* Cu2MnSn [Ama2]: MACE-MPA-0 (machine-learned potential) (remark: not the ground state) conventional cell volume (Z = 4) 238.6 Å³, volume per atom 14.91 Å³
* Ti$_{2}$Ru$_{3}$PtAl$_{2}$ [#119]: DFT-HSE06 conventional cell volume (16 atoms) 221.3 Å³